{"compound": "Mg2HgSTe2", "space_group": "Imm2", "method": "PBEsol+D3", "unit cell volume (12 atoms) [Å³]": 347.4, "volume per atom [Å³]": 28.95}
{"compound": "hR24-WB₃", "method": "DFT-PBEsol", "cell volume (hexagonal axes, 24 atoms) [Å³]": 217.7}
{"compound": "Hg₂SrBaO₄", "space_group": "R-3m", "method": "DFT-r2SCAN", "unit-cell volume (hexagonal axes, 24 atoms) [Å³]": 527.0}
{"compound": "Al₂AuNi₃", "space_group": "P4/mmm", "method": "DFT-r2SCAN", "cell volume [Å³]": 74.64, "number of formula units Z": 1}
{"compound": "V2Ni", "space_group": "Fmmm", "method": "r2SCAN+rVV10", "volume of the conventional unit cell (12 atoms) [Å³]": 144.4}
{"compound": "Zn₄Y₃LaCa₄", "space_group": "Cm", "method": "r2SCAN+SOC", "unit cell volume [Å³]": 692.2, "number of formula units Z": 2, "volume per atom [Å³]": 28.84}
{"compound": "GaNbO2", "space_group": "P21/m", "method": "DFT-r2SCAN", "cell volume (Z = 18) [Å³]": 1076}
{"compound": "Ir₃Sc₅", "space_group": "C2/m", "method": "DFT-r2SCAN", "unit-cell volume (32 atoms) [Å³]": 617.0}
{"compound": "spinel Sc₂ZnS₄", "method": "r2SCANh", "unit cell volume (Z = 8) [Å³]": 1154}
{"compound": "Cu2ZnSnS4", "space_group": "C2", "method": "DFT-r2SCAN", "unit-cell volume [Å³]": 316.9, "number of formula units Z": 2, "volume per atom [Å³]": 19.81}
{"compound": "Bi₂ZnSrCs₂", "space_group": "P-4m2", "method": "DFT-PBEsol", "unit cell volume [Å³]": 243.2, "number of atoms in the cell": 6}
{"compound": "Al₂GaScN₄", "space_group": "P3m1", "method": "DFT-r2SCAN", "unit cell volume (8 atoms) [Å³]": 93.20}
{"compound": "InMg₂N", "space_group": "Cmcm", "method": "DFT-r2SCAN", "cell volume (16 atoms) [Å³]": 268.5}
{"compound": "SnCdSbP", "space_group": "Cc", "method": "HSE06+D3", "unit cell volume [Å³]": 454.4, "number of atoms in the cell": 16}
{"compound": "ZnCuBa₂O₄", "space_group": "P4/mmm", "method": "DFT-r2SCAN", "unit-cell volume [Å³]": 139.8, "number of formula units Z": 1}
{"compound": "Ni₂PrAs₂", "space_group": "P4/nmm", "method": "DFT-r2SCAN", "unit cell volume [Å³]": 166.8, "number of atoms in the cell": 10, "volume per atom [Å³]": 16.68}
{"compound": "YCuO₂", "space_group": "C2/m", "method": "DFT-HSE06", "unit cell volume (Z = 2) [Å³]": 122.6, "volume per atom [Å³]": 15.33}
{"compound": "Ni4InSn2Sb", "space_group": "I4/mmm", "method": "DFT (LDA)", "unit cell volume [Å³]": 268.6, "number of formula units Z": 2}
{"compound": "SnGeS₄", "space_group": "Cmmm", "method": "SevenNet-0 (machine-learned potential)", "unit cell volume [Å³]": 282.0, "number of atoms in the cell": 12}
{"compound": "ZnMg₃Se₄", "space_group": "Cm", "method": "PET-OMAD-S (machine-learned potential)", "unit cell volume (16 atoms) [Å³]": 403.0, "volume per atom [Å³]": 25.19}
{"compound": "Ir₃MnSc₂", "space_group": "P6₃/mmc", "method": "DFT-r2SCAN", "unit cell volume (12 atoms) [Å³]": 195.0, "volume per atom [Å³]": 16.25}
{"compound": "Ba2OSe", "space_group": "Pmn21", "method": "r2SCAN+rVV10", "cell volume V [Å³]": 228.3, "number of atoms in the cell": 8}
{"compound": "NbLi₃S₄", "space_group": "P-43m", "method": "PBE+D2", "unit-cell volume (8 atoms) [Å³]": 214.2}
{"compound": "AlYO₃", "space_group": "R32", "method": "vdW-DF-cx", "cell volume V (hexagonal axes) [Å³]": 344.0, "number of atoms in the cell": 30}
{"compound": "ZrCrSe₃F", "space_group": "P-1", "method": "r2SCAN+rVV10", "unit cell volume (72 atoms) [Å³]": 1514}
{"compound": "SrMg2Zr3N6", "space_group": "C2/m", "method": "PET-OMAD-S (machine-learned potential)", "unit cell volume [Å³]": 299.6, "number of formula units Z": 2}
{"compound": "Sc₃BSb", "space_group": "Pm-3m", "method": "DFT-r2SCAN", "unit cell volume (Z = 1) [Å³]": 99.10}
{"compound": "La3Yb3Sb4", "space_group": "P4/nmm", "method": "DFT-r2SCAN", "conventional cell volume (Z = 2) [Å³]": 648.0}
{"compound": "BiLiSi₂O₆", "space_group": "C2/c", "method": "DFT-r2SCAN", "unit cell volume [Å³]": 465.6, "number of formula units Z": 4}
{"compound": "Hg₄Cd₂Se₃S₃", "space_group": "P1", "method": "Stillinger-Weber (force field)", "cell volume V [Å³]": 317.4, "number of formula units Z": 1}
{"compound": "Na₂H₆SnO₆", "space_group": "R-3", "method": "PET-OMat-S+D3(BJ) (machine-learned potential)", "cell volume (hexagonal axes) [Å³]": 427.3, "number of atoms in the cell": 45}
{"compound": "NbCs₃O₂S₂", "space_group": "Imm2", "method": "DFT-PBEsol", "unit-cell volume (Z = 2) [Å³]": 562.7}